Calculated properties

| formula | symmetry | case | functional | result |
|---|---|---|---|---|
| WPt6Au | P4/mmm | - | r²SCAN | ΔE_hull 28 meV atom⁻¹; cohesive energy Ec 5.86 eV per atom; electronic density of states at the Fermi level N(EF) 0.63 per eV per atom; band value of the electronic specific heat coefficient 11.92 mJ/(mol K²); crystallographic density Dx 20.72 g/cc; ΔEf with SOC -0.157 eV per atom |
| tetragonal Y3Rh2In | P4/mmm | - | r²SCAN | ΔE_hull 29 meV atom⁻¹; cohesive energy Ec 5.06 eV per atom; electronic density of states at the Fermi level N(EF) 0.48 per eV per atom; band value of the electronic specific heat coefficient 6.84 mJ/(mol K²); crystallographic density Dx 7.32 g/cc |
| tetragonal Co4Ni3Ga | I4/mmm | +0.5% biaxial strain in the (001) plane | PBEsol+DMFT | electronic specific heat coefficient 116.72 mJ/(mol K²) |
| rhombohedral Sb4Te3 | R-3m | - | r2SCAN+rVV10 | phonon entropy at 50 K 65.8 J/(mol K); phonon entropy at 100 K 154.0 J/(mol K); phonon entropy at 200 K 265.3 J/(mol K); phonon entropy at 298 K 332.5 J/(mol K); phonon entropy at 600 K 453.6 J/(mol K); phonon entropy at 1000 K 542.5 J/(mol K) |
| orthorhombic Y2CuAs | Amm2 | - | r²SCAN | ΔE_hull 94 meV atom⁻¹; cohesive energy Ec 4.69 eV per atom; electronic density of states at the Fermi level N(EF) 0.49 per eV per atom; band value of the electronic specific heat coefficient 4.60 mJ/(mol K²); crystallographic density Dx 5.96 g/cc |
| Hf3TaFe4 | P4/mmm | - | PBEsol+DMFT | electronic specific heat coefficient 23.128 mJ/(mol K²) |
| orthorhombic Sr2Rh2Ir | Immm | - | r²SCAN | ΔE_hull 37 meV atom⁻¹; cohesive energy Ec 4.59 eV per atom; electronic density of states at the Fermi level N(EF) 0.55 per eV per atom; band value of the electronic specific heat coefficient 6.45 mJ/(mol K²); crystallographic density Dx 8.50 g/cc; ΔEf with SOC -0.270 eV per atom |
| tetragonal Ru2Ir3Zn | P4/mmm | - | r²SCAN | ΔE_hull 24 meV atom⁻¹; cohesive energy Ec 6.00 eV per atom; electronic density of states at the Fermi level N(EF) 0.64 per eV per atom; band value of the electronic specific heat coefficient 9.06 mJ/(mol K²); crystallographic density Dx 16.85 g/cc; ΔEf with SOC -0.094 eV per atom |
| hexagonal YbGa2 | P6/mmm | - | r²SCAN | ΔE_hull 37 meV atom⁻¹; cohesive energy Ec 3.20 eV per atom; electronic density of states at the Fermi level N(EF) 0.67 per eV per atom; band value of the electronic specific heat coefficient 4.74 mJ/(mol K²); crystallographic density Dx 8.47 g/cc; ΔEf with SOC -0.640 eV per atom |
| MgAl2SiN4 | Pmn21 | - | r2SCAN, harmonic, at constant volume | harmonic heat capacity CV at 298 K (r2SCAN) 119.2 J/(mol K) |
| orthorhombic Na2LiAlP2 | Cmce | - | r²SCAN | isochoric heat capacity CV at T = 50 K 24.0 J/(mol K); isochoric heat capacity CV at T = 100 K 67.8 J/(mol K); isochoric heat capacity CV at T = 200 K 114.6 J/(mol K); isochoric heat capacity CV at T = 298 K 131.4 J/(mol K); isochoric heat capacity CV at T = 600 K 144.6 J/(mol K); isochoric heat capacity CV at T = 1000 K 147.6 J/(mol K) |
| HfTiW2Si4 | Pmmm | - | PBEsol+DMFT | electronic specific heat coefficient 10.824 mJ/(mol K²) |